a-La0.9Ga0.1O1.5/SiGe stack by dielectric-dependent PBE0 (remark: a learned potential made the glass; this method failed its lab check) → calculated band-gap energy of the gate insulator 5.210 eV
a-Tm0.9Ga0.1O1.5/GaN stack by dielectric-dependent PBE0 (remark: a learned potential made the glass; 4f levels left out) → calculated band-gap energy of the gate insulator 5.662 eV
a-Si0.6B0.4O0.72N0.72/Ge stack by dielectric-dependent PBE0 (remark: a learned potential made the glass; this method failed its lab check) → calculated band-gap energy of the gate insulator 6.737 eV
a-Sc0.9Al0.1O1.5/4H-SiC stack by dielectric-dependent PBE0 (remark: a learned potential made the glass) → calculated band-gap energy of the gate insulator 5.960 eV
a-Ta0.8Ti0.2O2.4/GaN stack by dielectric-dependent PBE0 (remark: a learned potential made the glass) → calculated band-gap energy of the gate insulator 5.442 eV
amorphous Ca0.8Zr0.2O1.2 on GaN by dielectric-dependent PBE0 (remark: a learned potential made the glass) → calculated band-gap energy of the gate insulator 5.333 eV
a-Y0.7Nd0.3O1.5/1L-WSe2 stack by dielectric-dependent PBE0 (remark: a learned potential made the glass; this method failed its lab check; 4f levels left out) → calculated band-gap energy of the gate insulator 5.317 eV
a-Ge0.9Ga0.1O1.95/1L-WSe2 stack by dielectric-dependent PBE0 (remark: a learned potential made the glass; this method failed its lab check) → calculated band-gap energy of the gate insulator 6.626 eV
a-Hf0.8Zr0.2O2/Si stack by dielectric-dependent PBE0 (remark: a learned potential made the glass; this method failed its lab check) → calculated band-gap energy of the gate insulator 6.066 eV
amorphous CaO on 4H-SiC by dielectric-dependent PBE0 (remark: a learned potential made the glass) → calculated band-gap energy of the gate insulator 4.768 eV
a-Ge0.6Si0.4O2/InGaP2 stack by dielectric-dependent PBE0 (remark: a learned potential made the glass; this method failed its lab check) → calculated band-gap energy of the gate insulator 7.802 eV